## monoclinic CoSeO3·H2O (P21/c)
r²SCAN+U+rVV10 results
mean spins with what they induce (Co): 3 μB

## monoclinic BeSiAsP (Cc), (0 1 0) facet
r2SCAN meta-GGA results
surface ionization energy: 5.6 eV

## monoclinic dicopper chloride trihydroxide (C2/m)
r2SCAN meta-GGA results
hole mass (at 18° from c): 2.0 m_e
hole mass (along b): 4.0 m_e
hole mass (at 18° from the normal to the bc plane): 5.7 m_e

## CsNaAg2Cl4 (I222)
r²SCAN+rVV10 shifted to the HSE06 gap results
refractive index at 589 nm (along a): 1.82
refractive index at 589 nm (along b): 1.80
refractive index at 589 nm (along c): 1.76

## rhombohedral lithium selenoindate (R-3m)
HSE06 hybrid DFT results
formation energy: -0.9 eV/atom

## P21/m In6S7(001) on R-3m Bi2Te3(0001)
r²SCAN+rVV10 results
work of separation: 0.224 J/m²
shortest distance across: 3.44 Å
interface dipole: 0.141 eV

## Cs2PaOBr5 (I4mm)
r²SCAN+rVV10 results
field gradient Vzz (O): -2.41 ×10²¹ V/m²
field gradient's asymmetry (O): 0.00
quadrupole coupling size (O): 1.49 MHz
highest NQR line (O): 0.447 MHz

## BiIn2SbTe6 (Pm), sheet, 2 layers
r²SCAN+D3(BJ) results
remark: doubtful
surface ionization energy: 4.8 eV

## alpha-RhBi2, electron transport
HSE06 with spin–orbit coupling results
Seebeck coefficient at 900 K (doping 1e+18 per cm³): -2 μV/K
Seebeck coefficient at 900 K (doping 1e+19 per cm³): -4 μV/K
Seebeck coefficient at 900 K (doping 1e+20 per cm³): -25 μV/K
Seebeck coefficient at 900 K (doping 1e+21 per cm³): -93 μV/K

## monoclinic Ba2NiSb2 (C2/m)
r²SCAN+rVV10 results
permittivity at 633 nm (ε1): 3.4
permittivity at 633 nm (ε2): 9.6

## trigonal Ca2SrO3 (P-3m1)
r2SCAN meta-GGA results
remark: without LO-TO splitting
highest zone-center phonon frequency: 504 cm-1

## Ca2CuNiN2 (Pmmm)
r2SCAN meta-GGA results
net magnetic moment: 0.0 μB/atom